Calculated properties

K4P3 (Cmcm), electrons | HSE06+SOC | Seebeck coefficient at 600 K (doping 1e+18 per cm³): 0 μV/K | Seebeck coefficient at 600 K (doping 1e+19 per cm³): 0 μV/K | Seebeck coefficient at 600 K (doping 1e+20 per cm³): 0 μV/K | Seebeck coefficient at 600 K (doping 1e+21 per cm³): 5 μV/K
BaRh2Ge2 (I4/mmm), electron carriers | r²SCAN+SOC (remark: The undoped crystal's own electrons and holes change the coefficient by 10 μV/K or more up to 10²⁰ per cm³ at 300 K, up to 10²¹ at 600 K and up to 10²¹ at 900 K, and the second set's often at heavier doping and lower temperature too. Those values hang on the overlap, and on giving electrons and holes the same relaxation time. HSE06 gives these bands no gap) | Seebeck coefficient at 600 K (doping 1e+18 per cm³): -3 μV/K | Seebeck coefficient at 600 K (doping 1e+19 per cm³): -3 μV/K | Seebeck coefficient at 600 K (doping 1e+20 per cm³): -3 μV/K | Seebeck coefficient at 600 K (doping 1e+21 per cm³): -8 μV/K
rock-salt YBi (Fm-3m), electrons | r²SCAN+SOC (remark: The undoped crystal's own electrons and holes change the coefficient by 10 μV/K or more up to 10²¹ per cm³ at 300 K, up to 10²¹ at 600 K and up to 10²¹ at 900 K, and the second set's often at heavier doping and lower temperature too. Those values hang on the overlap, and on giving electrons and holes the same relaxation time. r2SCAN can close a real gap. HSE06 gives these bands no gap) | Seebeck coefficient at 600 K (doping 1e+18 per cm³): -13 μV/K | Seebeck coefficient at 600 K (doping 1e+19 per cm³): -13 μV/K | Seebeck coefficient at 600 K (doping 1e+20 per cm³): -14 μV/K | Seebeck coefficient at 600 K (doping 1e+21 per cm³): -17 μV/K
HgCdS2 (Pna2_1), electron carriers | r²SCAN+SOC (remark: The undoped crystal's own electrons and holes change the coefficient by 10 μV/K or more up to 10¹⁸ per cm³ at 900 K, and the second set's often at heavier doping and lower temperature too. Those values hang on the gap, and on giving electrons and holes the same relaxation time. r2SCAN usually makes a gap too narrow. HSE06 gives these bands a gap of 1.33 eV) | Seebeck coefficient at 600 K (doping 1e+18 per cm³): -293 μV/K | Seebeck coefficient at 600 K (doping 1e+19 per cm³): -126 μV/K
Li3Sc(BO3)2 (P2_1/c), p-type conduction | r²SCAN+SOC | Seebeck coefficient at 600 K (doping 1e+18 per cm³): 789 μV/K | Seebeck coefficient at 600 K (doping 1e+19 per cm³): 591 μV/K | Seebeck coefficient at 600 K (doping 1e+20 per cm³): 393 μV/K | Seebeck coefficient at 600 K (doping 1e+21 per cm³): 199 μV/K
larnite (Ca2SiO4), p-type conduction | HSE06+SOC (remark: The holes are so heavy that they may hop rather than move in bands, which the calculation assumes) | Seebeck coefficient at 600 K (doping 1e+18 per cm³): 815 μV/K | Seebeck coefficient at 600 K (doping 1e+19 per cm³): 616 μV/K | Seebeck coefficient at 600 K (doping 1e+20 per cm³): 418 μV/K | Seebeck coefficient at 600 K (doping 1e+21 per cm³): 217 μV/K
BaSc2F8 (C2/m), electron carriers | HSE06+SOC (remark: The electrons are so heavy that they may hop rather than move in bands, which the calculation assumes) | Seebeck coefficient at 600 K (doping 1e+18 per cm³): -820 μV/K | Seebeck coefficient at 600 K (doping 1e+19 per cm³): -621 μV/K | Seebeck coefficient at 600 K (doping 1e+20 per cm³): -423 μV/K | Seebeck coefficient at 600 K (doping 1e+21 per cm³): -225 μV/K
ZrTi2Ni4As4 (Pm), electron carriers | HSE06+SOC | Seebeck coefficient at 600 K (doping 1e+18 per cm³): 1 μV/K | Seebeck coefficient at 600 K (doping 1e+19 per cm³): 0 μV/K | Seebeck coefficient at 600 K (doping 1e+20 per cm³): -5 μV/K | Seebeck coefficient at 600 K (doping 1e+21 per cm³): -36 μV/K
Zn2GeF6 (P-31m), holes | r²SCAN+SOC | Seebeck coefficient at 600 K (doping 1e+18 per cm³): 674 μV/K | Seebeck coefficient at 600 K (doping 1e+19 per cm³): 476 μV/K | Seebeck coefficient at 600 K (doping 1e+20 per cm³): 282 μV/K | Seebeck coefficient at 600 K (doping 1e+21 per cm³): 121 μV/K
α-Sb2Te3, electron carriers | HSE06+SOC | Seebeck coefficient at 600 K (doping 1e+19 per cm³): -166 μV/K | Seebeck coefficient at 600 K (doping 1e+20 per cm³): -103 μV/K
TlSmS2 (R-3m), electron carriers | r²SCAN+SOC | Seebeck coefficient at 600 K (doping 1e+18 per cm³): -747 μV/K | Seebeck coefficient at 600 K (doping 1e+19 per cm³): -549 μV/K | Seebeck coefficient at 600 K (doping 1e+20 per cm³): -352 μV/K | Seebeck coefficient at 600 K (doping 1e+21 per cm³): -168 μV/K
chalcopyrite CuInS2, electron carriers | HSE06+SOC | Seebeck coefficient at 600 K (doping 1e+18 per cm³): -343 μV/K | Seebeck coefficient at 600 K (doping 1e+19 per cm³): -163 μV/K | Seebeck coefficient at 600 K (doping 1e+20 per cm³): -53 μV/K
InTe (R-3m), holes | r²SCAN+SOC (remark: The undoped crystal's own electrons and holes change the coefficient by 10 μV/K or more up to 10¹⁸ per cm³ at 600 K and up to 10¹⁹ at 900 K, and the second set's often at heavier doping and lower temperature too. Those values hang on the gap, and on giving electrons and holes the same relaxation time. r2SCAN usually makes a gap too narrow. HSE06 gives these bands a gap of 0.84 eV) | Seebeck coefficient at 600 K (doping 1e+18 per cm³): 432 μV/K | Seebeck coefficient at 600 K (doping 1e+19 per cm³): 261 μV/K | Seebeck coefficient at 600 K (doping 1e+20 per cm³): 105 μV/K
cubic Na3Sb, p-type conduction | r²SCAN+SOC (remark: The undoped crystal's own electrons and holes change the coefficient by 10 μV/K or more up to 10¹⁸ per cm³ at 900 K, and the second set's often at heavier doping and lower temperature too. Those values hang on the gap, and on giving electrons and holes the same relaxation time. r2SCAN usually makes a gap too narrow. HSE06 gives these bands a gap of 0.96 eV) | Seebeck coefficient at 600 K (doping 1e+18 per cm³): 666 μV/K | Seebeck coefficient at 600 K (doping 1e+19 per cm³): 468 μV/K | Seebeck coefficient at 600 K (doping 1e+20 per cm³): 276 μV/K | Seebeck coefficient at 600 K (doping 1e+21 per cm³): 122 μV/K
MgGe2O5 (C2/c), electrons | r²SCAN+SOC | Seebeck coefficient at 600 K (doping 1e+18 per cm³): -439 μV/K | Seebeck coefficient at 600 K (doping 1e+19 per cm³): -246 μV/K | Seebeck coefficient at 600 K (doping 1e+20 per cm³): -89 μV/K
Ba2AlSbO6 (Fm-3m), electrons | HSE06+SOC | Seebeck coefficient at 600 K (doping 1e+18 per cm³): -419 μV/K | Seebeck coefficient at 600 K (doping 1e+19 per cm³): -227 μV/K | Seebeck coefficient at 600 K (doping 1e+20 per cm³): -78 μV/K